First-principles data

[PBEsol+DMFT at 600 K with J = 0.3 eV] cubic SrRuO3 (space group Pm-3m), j: 0.3, double counting: following, kelvin: 600: magnetic ions' share of the states at the poorer edge of the gap by DMFT, taken as 0 if there is no gap or a wide band sets it = 0.0 %
[PBEsol+DMFT at 600 K with a fixed double counting] Mn3Fe3O8 (space group R-3m), double counting: fixed, kelvin: 600: magnetic ions' share of the states at the poorer edge of the gap by DMFT, taken as 0 if there is no gap or a wide band sets it = 0.0 %
[PBEsol+DMFT at 600 K] perovskite yttrium orthochromite, double counting: following, kelvin: 600: magnetic ions' share of the states at the poorer edge of the gap by DMFT, taken as 0 if there is no gap or a wide band sets it = 77 %
[PBEsol+DMFT at 600 K] double perovskite Ca2MnWO6: magnetic ions' share of the states at the poorer edge of the gap by DMFT, taken as 0 if there is no gap or a wide band sets it = 1 %, mean lasting moment of the Mn atoms by DMFT = 4.8 μB
[PBEsol+DMFT at 600 K with J = 0.3 eV] Sr2NiRuO6 (space group I4/m), j: 0.3, double counting: following, kelvin: 600: magnetic ions' share of the states at the poorer edge of the gap by DMFT, taken as 0 if there is no gap or a wide band sets it = 0.0 %
[PBEsol+DMFT at 600 K with a fixed double counting] HfCoGe (space group Pnma): magnetic ions' share of the states at the poorer edge of the gap by DMFT, taken as 0 if there is no gap or a wide band sets it = 0.0 %, mean lasting moment of the Co atoms by DMFT = 0.3 μB
[PBEsol+DMFT at 600 K with a fixed double counting] Mn3Rh4As (space group R-3m), double counting: fixed, kelvin: 600: magnetic ions' share of the states at the poorer edge of the gap by DMFT, taken as 0 if there is no gap or a wide band sets it = 0.0 %, mean lasting moment of the Mn atoms by DMFT = 3.9 μB
[PBEsol+DMFT at 1200 K] Cu2MgCo3O8 (space group R-3m), double counting: following, kelvin: 1200: magnetic ions' share of the states at the poorer edge of the gap by DMFT, taken as 0 if there is no gap or a wide band sets it = 0.0 %